Calculated properties

With r²SCAN, we obtain for AgSr4Zn2 in I4/mmm a hull distance of 74 meV/atom, an energy of cohesion of 1.98 eV atom⁻¹, a total DOS at the Fermi energy of 0.64 per eV per atom, an unenhanced Sommerfeld coefficient γ of 10.57 mJ/(mol K²) and a calculated density of 4.12 g/cm^3.
With r²SCAN, we obtain for Sc3Au4Al2 in C2/m a hull distance of 44 meV/atom, an energy of cohesion of 4.46 eV atom⁻¹, a total DOS at the Fermi energy of 0.46 per eV per atom, an unenhanced Sommerfeld coefficient γ of 9.72 mJ/(mol K²), a calculated density of 9.72 g/cm^3 and a ΔHf (incl. SOC) of -0.835 eV atom⁻¹.
Calculations on gadolinium cuprate (Gd2CuO4) in I4/mmm (uniaxially strained by -2.4% along [100]) with PBEsol+DMFT yield a Sommerfeld constant of 3.451 mJ/(mol K²).
With r²SCAN, we obtain for Fe2Pd3 in I4/mmm a hull distance of 6 meV/atom, an energy of cohesion of 4.47 eV atom⁻¹, a total DOS at the Fermi energy of 0.61 per eV per atom, an unenhanced Sommerfeld coefficient γ of 7.20 mJ/(mol K²) and a calculated density of 10.25 g/cm^3.